crystal & space group & functional & result \\
\hline
Rb2CoCrS4 & Fddd & r2SCAN+rVV10 & hole mass (along a) 1.5 m_e; hole mass (along b) 17 m_e; hole mass (along c) 37 m_e \\
ScNi$_2$/6H-SiC(000$\bar{1}$) Schottky junction & - & DFT (r2SCAN) & interface energy 1.17 J/m² \\